Computed values

Y3Cu2Au (space group P-3m1) by r2SCAN -> volume of the unit cell 259.6 Å³, number of atoms in the cell 12
AgGeBr3 (space group P1) by r2SCAN+rVV10 -> volume of the unit cell (5 atoms) 140.8 Å³
W2Mo (space group P4/mmm) by PBEsol -> volume of the unit cell 93.37 Å³, number of formula units Z 2
ZrCo3P2 (space group P6/mmm) by PBE -> volume of the unit cell (6 atoms) 74.86 Å³
Cd2HgZn2S5 (space group R3m) by GAM -> volume of the unit cell (hexagonal axes) 739.1 Å³, number of atoms in the cell 30
AgIn2 (space group C2/m) by PBEsol -> volume of the unit cell (6 atoms) 129.5 Å³
BaZrAs2 (space group P63/mmc) by SevenNet-l3i5 (machine-learned potential) -> volume of the unit cell 218.9 Å³, number of atoms in the cell 8
Ge2ZrTiO6 (space group I4mm) by LDA -> volume of the unit cell 253.1 Å³, number of formula units Z 2, volume per atom 12.65 Å³
InGa2P3 (space group Imm2) by GFN1-xTB (tight binding) -> volume of the unit cell (12 atoms) 280.6 Å³
RhAgCu2 (space group Pmm2) by WC -> volume of the unit cell (Z = 2) 107.2 Å³
Ti2Cr2CN3 (space group R-3m) by PBEsol -> volume of the unit cell (hexagonal axes) 211.6 Å³, number of formula units Z 3
Y3Ni2AuIn3 (space group P-62m) by r2SCAN -> volume of the unit cell 189.8 Å³, number of atoms in the cell 9, volume per atom 21.09 Å³
double perovskite Ba2MgTeO6 by r2SCAN+D3 -> volume of the unit cell 530.8 Å³, number of formula units Z 4
Cs2SnCl4Br2 (space group I4/mmm) by r2SCAN -> volume of the unit cell (18 atoms) 605.5 Å³
TaNiB (space group Cmcm) by r2SCAN -> volume of the unit cell (12 atoms) 131.8 Å³, volume per atom 10.98 Å³
CsAsF6 (space group R-3m) by r2SCAN -> volume of the unit cell (hexagonal axes, Z = 3) 420.7 Å³